Computed values

Calculations on Ag₃Cu₃Sn₂ [Pm] with PBE yield a volume of the unit cell (8 atoms) of 137.0 Å³.
With PBEsol, we obtain for InBP₂ [R3m] a unit cell volume (hexagonal axes, Z = 3) of 214.4 Å³.
With PBE, we obtain for fcc gold a unit-cell volume of 71.75 Å³, a number of atoms in the cell of 4 and a volume per atom of 17.94 Å³.
With PBEsol, we obtain for SnC (tin carbide) [Fm3̄m] a conventional cell volume of 106.1 Å³ and a number of formula units Z of 4.